We ran r²SCAN+U on Pu2SeF4 [R-3m] and found that its ΔH_f is -3.69 eV per atom.
When LaAlSi [I-4m2] is calculated with DFT (r2SCAN), the ΔH_f is -0.71 eV per atom.